{"compound": "monoclinic FeMoO₄ (iron molybdenum oxide)", "space_group": "P2/c, monoclinic", "method": "r2SCAN", "conventional cell volume (Z = 2) [Å³]": 144.5}
{"compound": "InPtAu6", "space_group": "I4/mmm", "method": "MACE-MPA-0 (machine-learned potential)", "unit cell volume (Z = 2) [Å³]": 290.0}
{"compound": "rhombohedral In₄HgSb₄S", "space_group": "R3m, rhombohedral", "method": "HSE06", "unit-cell volume (hexagonal axes) [Å³]": 1004, "number of formula units Z": 3}
{"compound": "orthorhombic Ge₄Se₇F₂", "space_group": "C222₁, orthorhombic", "method": "r2SCAN+rVV10", "volume of the unit cell (Z = 4) [Å³]": 1286, "volume per atom [Å³]": 24.73}
{"compound": "Sr2BeO3", "space_group": "Cmce", "method": "r2SCAN", "unit cell volume (Z = 8) [Å³]": 635.5, "volume per atom [Å³]": 13.24}
{"compound": "Cd3Zn2Se2Te3", "space_group": "R3m", "method": "PBEsol", "unit cell volume (hexagonal axes, 30 atoms) [Å³]": 875.2}
{"compound": "cubic intermetallic HfPdCoGa", "space_group": "F-43m, cubic", "method": "MACE-MPA-0 (machine-learned potential)", "unit cell volume (Z = 4) [Å³]": 239.2, "volume per atom [Å³]": 14.95}
{"compound": "monoclinic C₂HPN₂", "space_group": "Cm, monoclinic", "method": "r2SCAN+D4", "unit cell volume [Å³]": 207.8, "number of atoms in the cell": 12, "volume per atom [Å³]": 17.32}
{"compound": "dhcp Al", "method": "EAM (force field)", "unit cell volume (4 atoms) [Å³]": 67.42}
{"compound": "orthorhombic GeSe₂", "space_group": "Fdd2, orthorhombic", "method": "GAM", "unit cell volume [Å³]": 732.8, "number of atoms in the cell": 24}
{"compound": "tetragonal Ni₂Pd₁₁InTe₄ (nickel palladium indium telluride)", "space_group": "P4/mmm, tetragonal", "method": "PBEsol", "unit cell volume (18 atoms) [Å³]": 317.5}
{"compound": "TiMo", "space_group": "Cmmm", "method": "LDA", "cell volume V [Å³]": 60.37, "number of formula units Z": 2}
{"compound": "orthorhombic InAl₃O₆ (indium aluminum oxide)", "space_group": "Pbca, orthorhombic", "method": "r2SCAN", "conventional cell volume (80 atoms) [Å³]": 864.8}
{"compound": "Li7AlTa2O10", "space_group": "C2", "method": "r2SCAN", "cell volume (40 atoms) [Å³]": 360.4}
{"compound": "Al4PAsSb2", "space_group": "Pmm2", "method": "PBEsol", "unit cell volume [Å³]": 202.1, "number of formula units Z": 1, "volume per atom [Å³]": 25.26}
{"compound": "orthorhombic BaPt₂B₂ (barium platinum boride)", "space_group": "Fddd, orthorhombic", "method": "r2SCAN", "cell volume V [Å³]": 678.4, "number of formula units Z": 8, "volume per atom [Å³]": 16.96}
{"compound": "tetragonal intermetallic GaAl₂", "space_group": "I4/mmm, tetragonal", "method": "PET-OMat-S (machine-learned potential)", "cell volume [Å³]": 102.3, "number of formula units Z": 2, "volume per atom [Å³]": 17.05}
{"compound": "trigonal intermetallic ScPd₂Ga₂Sn", "space_group": "P-3m1, trigonal", "method": "r2SCAN", "volume of the unit cell [Å³]": 104.9, "number of formula units Z": 1}
{"compound": "orthorhombic Tl₂SiTe₃", "space_group": "Pnma, orthorhombic", "method": "r2SCAN+rVV10", "conventional cell volume (24 atoms) [Å³]": 794.9}
{"compound": "orthorhombic intermetallic KPtAu", "space_group": "Cmcm, orthorhombic", "method": "r2SCAN", "unit cell volume [Å³]": 503.5, "number of atoms in the cell": 24}
{"compound": "WMo2N6", "space_group": "Cmcm", "method": "r2SCAN+rVV10", "conventional cell volume [Å³]": 338.8, "number of atoms in the cell": 36}
{"compound": "hexagonal intermetallic Mg₃Ir₂PdIn₃", "space_group": "P-62m, hexagonal", "method": "LDA", "cell volume (Z = 1) [Å³]": 153.0}
{"compound": "orthorhombic TiGeO₄", "space_group": "Cmmm, orthorhombic", "method": "PBEsol", "unit-cell volume [Å³]": 119.1, "number of atoms in the cell": 12}
{"compound": "monoclinic CsSrVO₄ (cesium strontium vanadium oxide)", "space_group": "P2₁/m, monoclinic", "method": "PBE", "conventional cell volume (14 atoms) [Å³]": 303.9}